At the r²SCAN with spin–orbit coupling level, BiAlAsO$_6$ (P-31c) (remark: The undoped crystal's own electrons and holes change the coefficient by 10 μV/K or more up to 10²¹ per cm³ at 300 K, up to 10²¹ at 600 K and up to 10²¹ at 900 K, and the second set's often at heavier doping and lower temperature too. Those values hang on the overlap, and on giving electrons and holes the same relaxation time. r2SCAN can close a real gap. HSE06 gives these bands no gap) shows a σ$_{aa}$/τ at zero doping and T = 300 K of 87 ×10¹⁸ per Ω m s, a σ$_{aa}$/τ at zero doping and T = 600 K of 100 ×10¹⁸ per Ω m s, a σ$_{aa}$/τ at zero doping and T = 900 K of 110 ×10¹⁸ per Ω m s, a ratio of c-axis electrical conductivity to relaxation time at room temperature without doping of 170 ×10¹⁸ per Ω m s, a ratio of c-axis electrical conductivity to relaxation time at 600 K without doping of 190 ×10¹⁸ per Ω m s and a ratio of c-axis electrical conductivity to relaxation time at 900 K without doping of 200 ×10¹⁸ per Ω m s. At the r²SCAN with spin–orbit coupling level, chalcopyrite copper aluminum diselenide (I-42d) shows a σ$_{aa}$/τ at zero doping and T = 900 K of 0.00065 ×10¹⁸ per Ω m s and a ratio of c-axis electrical conductivity to relaxation time at 900 K without doping of 0.00070 ×10¹⁸ per Ω m s. At the r²SCAN with spin–orbit coupling level, indium(I) sulfide (In$_2$S) (P31m) (remark: The undoped crystal's own electrons and holes change the coefficient by 10 μV/K or more up to 10²⁰ per cm³ at 300 K, up to 10²⁰ at 600 K and up to 10²¹ at 900 K, and the second set's often at heavier doping and lower temperature too. Those values hang on the overlap, and on giving electrons and holes the same relaxation time. r2SCAN can close a real gap. HSE06 gives these bands no gap) shows a σ$_{aa}$/τ at zero doping and T = 300 K of 40 ×10¹⁸ per Ω m s, a σ$_{aa}$/τ at zero doping and T = 600 K of 46 ×10¹⁸ per Ω m s, a σ$_{aa}$/τ at zero doping and T = 900 K of 56 ×10¹⁸ per Ω m s, a ratio of c-axis electrical conductivity to relaxation time at room temperature without doping of 23 ×10¹⁸ per Ω m s, a ratio of c-axis electrical conductivity to relaxation time at 600 K without doping of 32 ×10¹⁸ per Ω m s and a ratio of c-axis electrical conductivity to relaxation time at 900 K without doping of 43 ×10¹⁸ per Ω m s. According to r²SCAN with spin–orbit coupling, hexagonal terbium trihydride (remark: The undoped crystal's own electrons and holes change the coefficient by 10 μV/K or more up to 10¹⁹ per cm³ at 300 K, up to 10¹⁹ at 600 K and up to 10²⁰ at 900 K, and the second set's often at heavier doping and lower temperature too. Those values hang on the gap, and on giving electrons and holes the same relaxation time. r2SCAN can close a real gap. In the DFT code and without spin-orbit coupling, HSE06 gives these bands a gap of 0.27 eV) has a relaxation-time-normalized electrical conductivity of the undoped crystal at room temperature of 0.66 ×10¹⁸ per Ω m s, a relaxation-time-normalized electrical conductivity of the undoped crystal at 600 K of 1.9 ×10¹⁸ per Ω m s and a relaxation-time-normalized electrical conductivity of the undoped crystal at 900 K of 3.4 ×10¹⁸ per Ω m s. At the HSE06 with spin–orbit coupling level, Ba2CaGa2As4 (C2/m) shows an intrinsic conductivity normalised by the scattering time τ along the axis of highest σ at room temperature of 0.00028 ×10¹⁸ per Ω m s, an intrinsic conductivity normalised by the scattering time τ along the axis of highest σ at 600 K of 0.14 ×10¹⁸ per Ω m s, an intrinsic conductivity normalised by the scattering time τ along the axis of highest σ at 900 K of 1.4 ×10¹⁸ per Ω m s, an undoped electrical conductivity over relaxation time along the second principal axis at room temperature of 0.00014 ×10¹⁸ per Ω m s, an undoped electrical conductivity over relaxation time along the second principal axis at 600 K of 0.057 ×10¹⁸ per Ω m s and an undoped electrical conductivity over relaxation time along the second principal axis at 900 K of 0.50 ×10¹⁸ per Ω m s. At the HSE06 with spin–orbit coupling level, LiBeAs (P4/nmm) shows a σ$_{aa}$/τ at zero doping and T = 900 K of 0.0011 ×10¹⁸ per Ω m s and a ratio of c-axis electrical conductivity to relaxation time at 900 K without doping of 0.00023 ×10¹⁸ per Ω m s. According to HSE06 with spin–orbit coupling, BaAg$_2$SnSe$_2$S$_2$ (C2) has an intrinsic conductivity normalised by the scattering time τ along the axis of highest σ at 600 K of 7.7e-05 ×10¹⁸ per Ω m s, an intrinsic conductivity normalised by the scattering time τ along the axis of highest σ at 900 K of 0.0048 ×10¹⁸ per Ω m s, an undoped electrical conductivity over relaxation time along the second principal axis at 600 K of 6.3e-05 ×10¹⁸ per Ω m s, an undoped electrical conductivity over relaxation time along the second principal axis at 900 K of 0.0039 ×10¹⁸ per Ω m s, a relaxation-time-normalized conductivity at 600 K (undoped, third-highest principal value) of 3.6e-05 ×10¹⁸ per Ω m s and a relaxation-time-normalized conductivity at 900 K (undoped, third-highest principal value) of 0.0022 ×10¹⁸ per Ω m s. At the HSE06 with spin–orbit coupling level, Pb$_2$Te$_3$ (C2/c) shows an intrinsic conductivity normalised by the scattering time τ along the axis of highest σ at room temperature of 0.0014 ×10¹⁸ per Ω m s, an intrinsic conductivity normalised by the scattering time τ along the axis of highest σ at 600 K of 0.22 ×10¹⁸ per Ω m s, an intrinsic conductivity normalised by the scattering time τ along the axis of highest σ at 900 K of 1.5 ×10¹⁸ per Ω m s, an undoped electrical conductivity over relaxation time along the second principal axis at room temperature of 0.0010 ×10¹⁸ per Ω m s, an undoped electrical conductivity over relaxation time along the second principal axis at 600 K of 0.19 ×10¹⁸ per Ω m s and an undoped electrical conductivity over relaxation time along the second principal axis at 900 K of 1.3 ×10¹⁸ per Ω m s. At the r²SCAN with spin–orbit coupling level, Tl2PbZrS4 (C2/c) (remark: The undoped crystal's own electrons and holes change the coefficient by 10 μV/K or more up to 10¹⁸ per cm³ at 900 K, and the second set's often at heavier doping and lower temperature too. Those values hang on the gap, and on giving electrons and holes the same relaxation time. r2SCAN usually makes a gap too narrow. HSE06 gives these bands a gap of 1.19 eV) shows a relaxation-time-normalized electrical conductivity of the undoped crystal at 600 K of 0.00034 ×10¹⁸ per Ω m s and a relaxation-time-normalized electrical conductivity of the undoped crystal at 900 K of 0.012 ×10¹⁸ per Ω m s. According to HSE06 with spin–orbit coupling, Sr$_4$BiSbO (I4mm) has a relaxation-time-normalized electrical conductivity of the undoped crystal at 600 K of 6.4e-05 ×10¹⁸ per Ω m s and a relaxation-time-normalized electrical conductivity of the undoped crystal at 900 K of 0.0044 ×10¹⁸ per Ω m s. According to r²SCAN with spin–orbit coupling, YSbSe$_3$ (P2$_1$/m) (remark: The undoped crystal's own electrons and holes change the coefficient by 10 μV/K or more up to 10¹⁸ per cm³ at 900 K, and the second set's often at heavier doping and lower temperature too. Those values hang on the gap, and on giving electrons and holes the same relaxation time. r2SCAN usually makes a gap too narrow. HSE06 gives these bands a gap of 1.27 eV) has an intrinsic conductivity normalised by the scattering time τ along the axis of highest σ at 600 K of 0.00049 ×10¹⁸ per Ω m s, an intrinsic conductivity normalised by the scattering time τ along the axis of highest σ at 900 K of 0.023 ×10¹⁸ per Ω m s, an undoped electrical conductivity over relaxation time along the second principal axis at 600 K of 0.00034 ×10¹⁸ per Ω m s, an undoped electrical conductivity over relaxation time along the second principal axis at 900 K of 0.014 ×10¹⁸ per Ω m s, a relaxation-time-normalized conductivity at 600 K (undoped, third-highest principal value) of 0.00011 ×10¹⁸ per Ω m s and a relaxation-time-normalized conductivity at 900 K (undoped, third-highest principal value) of 0.0040 ×10¹⁸ per Ω m s. At the HSE06 with spin–orbit coupling level, Cu$_2$GeO$_3$ (Imm2) shows a σ$_{aa}$/τ at zero doping and T = 900 K of 0.0044 ×10¹⁸ per Ω m s, an intrinsic σ/τ along b at 900 K of 0.0035 ×10¹⁸ per Ω m s and a ratio of c-axis electrical conductivity to relaxation time at 900 K without doping of 0.0031 ×10¹⁸ per Ω m s. At the r²SCAN with spin–orbit coupling level, Ba$_4$RhSbO$_8$ (Cmmm) (remark: The undoped crystal's own electrons and holes change the coefficient by 10 μV/K or more up to 10¹⁹ per cm³ at 600 K and up to 10²⁰ at 900 K, and the second set's often at heavier doping and lower temperature too. Those values, of which some even have their sign reversed, hang on the gap, and on giving electrons and holes the same relaxation time. r2SCAN usually makes a gap too narrow. HSE06 gives these bands a gap of 1.84 eV) shows a relaxation-time-normalized electrical conductivity of the undoped crystal at room temperature of 0.00032 ×10¹⁸ per Ω m s, a relaxation-time-normalized electrical conductivity of the undoped crystal at 600 K of 0.10 ×10¹⁸ per Ω m s and a relaxation-time-normalized electrical conductivity of the undoped crystal at 900 K of 0.89 ×10¹⁸ per Ω m s. According to r²SCAN with spin–orbit coupling, SrAg$_2$F$_8$ (I422) has a relaxation-time-normalized electrical conductivity of the undoped crystal at 900 K of 5.2e-05 ×10¹⁸ per Ω m s. At the r²SCAN with spin–orbit coupling level, Hg$_2$CdS$_3$ (Cc) (remark: The undoped crystal's own electrons and holes change the coefficient by 10 μV/K or more up to 10¹⁹ per cm³ at 600 K and up to 10¹⁹ at 900 K, and the second set's often at heavier doping and lower temperature too. Those values, of which some even have their sign reversed, hang on the gap, and on giving electrons and holes the same relaxation time. r2SCAN usually makes a gap too narrow. HSE06 gives these bands a gap of 0.94 eV) shows an intrinsic conductivity normalised by the scattering time τ along the axis of highest σ at room temperature of 0.0025 ×10¹⁸ per Ω m s, an intrinsic conductivity normalised by the scattering time τ along the axis of highest σ at 600 K of 0.17 ×10¹⁸ per Ω m s, an intrinsic conductivity normalised by the scattering time τ along the axis of highest σ at 900 K of 0.81 ×10¹⁸ per Ω m s, an undoped electrical conductivity over relaxation time along the second principal axis at room temperature of 0.0025 ×10¹⁸ per Ω m s, an undoped electrical conductivity over relaxation time along the second principal axis at 600 K of 0.17 ×10¹⁸ per Ω m s and an undoped electrical conductivity over relaxation time along the second principal axis at 900 K of 0.80 ×10¹⁸ per Ω m s. According to r²SCAN with spin–orbit coupling, MgGeP2 (P-4m2) (remark: The undoped crystal's own electrons and holes change the coefficient by 10 μV/K or more up to 10¹⁸ per cm³ at 600 K and up to 10¹⁹ at 900 K, and the second set's often at heavier doping and lower temperature too. Those values, of which some even have their sign reversed, hang on the gap, and on giving electrons and holes the same relaxation time. r2SCAN usually makes a gap too narrow. HSE06 gives these bands a gap of 1.01 eV) has a relaxation-time-normalized electrical conductivity of the undoped crystal at room temperature of 9.9e-05 ×10¹⁸ per Ω m s, a relaxation-time-normalized electrical conductivity of the undoped crystal at 600 K of 0.071 ×10¹⁸ per Ω m s and a relaxation-time-normalized electrical conductivity of the undoped crystal at 900 K of 0.78 ×10¹⁸ per Ω m s. According to HSE06 with spin–orbit coupling, ScPSe$_4$ (P-1) has an intrinsic conductivity normalised by the scattering time τ along the axis of highest σ at 900 K of 0.00043 ×10¹⁸ per Ω m s, an undoped electrical conductivity over relaxation time along the second principal axis at 900 K of 0.00023 ×10¹⁸ per Ω m s and a relaxation-time-normalized conductivity at 900 K (undoped, third-highest principal value) of 7.1e-05 ×10¹⁸ per Ω m s. According to r²SCAN with spin–orbit coupling, Sc$_2$SiS (R-3m) (remark: The undoped crystal's own electrons and holes change the coefficient by 10 μV/K or more up to 10²¹ per cm³ at 300 K, up to 10²¹ at 600 K and up to 10²¹ at 900 K, and the second set's often at heavier doping and lower temperature too. Those values, of which some even have their sign reversed, hang on the overlap, and on giving electrons and holes the same relaxation time. r2SCAN can close a real gap. HSE06 gives these bands no gap) has a relaxation-time-normalized electrical conductivity of the undoped crystal at room temperature of 190 ×10¹⁸ per Ω m s, a relaxation-time-normalized electrical conductivity of the undoped crystal at 600 K of 190 ×10¹⁸ per Ω m s and a relaxation-time-normalized electrical conductivity of the undoped crystal at 900 K of 190 ×10¹⁸ per Ω m s. At the r²SCAN with spin–orbit coupling level, La$_2$AuAs$_2$O (C2/m) (remark: The undoped crystal's own electrons and holes change the coefficient by 10 μV/K or more up to 10¹⁹ per cm³ at 300 K, up to 10²⁰ at 600 K and up to 10²⁰ at 900 K, and the second set's often at heavier doping and lower temperature too. Those values, of which some even have their sign reversed, hang on the gap, and on giving electrons and holes the same relaxation time. r2SCAN usually makes a gap too narrow. HSE06 gives these bands a gap of 0.27 eV) shows an intrinsic conductivity normalised by the scattering time τ along the axis of highest σ at room temperature of 0.44 ×10¹⁸ per Ω m s, an intrinsic conductivity normalised by the scattering time τ along the axis of highest σ at 600 K of 3.0 ×10¹⁸ per Ω m s, an intrinsic conductivity normalised by the scattering time τ along the axis of highest σ at 900 K of 7.1 ×10¹⁸ per Ω m s, an undoped electrical conductivity over relaxation time along the second principal axis at room temperature of 0.26 ×10¹⁸ per Ω m s, an undoped electrical conductivity over relaxation time along the second principal axis at 600 K of 2.6 ×10¹⁸ per Ω m s and an undoped electrical conductivity over relaxation time along the second principal axis at 900 K of 6.6 ×10¹⁸ per Ω m s. At the r²SCAN with spin–orbit coupling level, Se$_2$S (P2$_1$) shows an intrinsic conductivity normalised by the scattering time τ along the axis of highest σ at 900 K of 0.0014 ×10¹⁸ per Ω m s, an undoped electrical conductivity over relaxation time along the second principal axis at 900 K of 0.00056 ×10¹⁸ per Ω m s and a relaxation-time-normalized conductivity at 900 K (undoped, third-highest principal value) of 0.00040 ×10¹⁸ per Ω m s. According to HSE06 with spin–orbit coupling, NaCd4P3 (R-3m) has a relaxation-time-normalized electrical conductivity of the undoped crystal at 600 K of 0.0058 ×10¹⁸ per Ω m s and a relaxation-time-normalized electrical conductivity of the undoped crystal at 900 K of 0.090 ×10¹⁸ per Ω m s. At the r²SCAN with spin–orbit coupling level, LiLaGe$_2$ (Pnma) (remark: The undoped crystal's own electrons and holes change the coefficient by 10 μV/K or more up to 10²¹ per cm³ at 300 K, up to 10²¹ at 600 K and up to 10²¹ at 900 K, and the second set's often at heavier doping and lower temperature too. Those values, of which some even have their sign reversed, hang on the overlap, and on giving electrons and holes the same relaxation time. r2SCAN can close a real gap. HSE06 gives these bands no gap) shows a ratio of c-axis electrical conductivity to relaxation time at room temperature without doping of 43 ×10¹⁸ per Ω m s, a ratio of c-axis electrical conductivity to relaxation time at 600 K without doping of 45 ×10¹⁸ per Ω m s and a ratio of c-axis electrical conductivity to relaxation time at 900 K without doping of 45 ×10¹⁸ per Ω m s. At the r²SCAN with spin–orbit coupling level, LiSi$_2$B (P4$_2$/nmc) shows a relaxation-time-normalized electrical conductivity of the undoped crystal at 900 K of 0.0034 ×10¹⁸ per Ω m s. At the r²SCAN with spin–orbit coupling level, Ba$_2$PdO$_3$ (Immm) (remark: The undoped crystal's own electrons and holes change the coefficient by 10 μV/K or more up to 10¹⁸ per cm³ at 300 K, up to 10²⁰ at 600 K and up to 10²⁰ at 900 K, and the second set's often at heavier doping and lower temperature too. Those values, of which some even have their sign reversed, hang on the gap, and on giving electrons and holes the same relaxation time. r2SCAN usually makes a gap too narrow. HSE06 gives these bands a gap of 1.70 eV) shows a σ$_{aa}$/τ at zero doping and T = 300 K of 0.0049 ×10¹⁸ per Ω m s, a σ$_{aa}$/τ at zero doping and T = 600 K of 0.21 ×10¹⁸ per Ω m s, a σ$_{aa}$/τ at zero doping and T = 900 K of 0.82 ×10¹⁸ per Ω m s, an intrinsic σ/τ along b at room temperature of 0.047 ×10¹⁸ per Ω m s, an intrinsic σ/τ along b at 600 K of 2.1 ×10¹⁸ per Ω m s and an intrinsic σ/τ along b at 900 K of 9.5 ×10¹⁸ per Ω m s.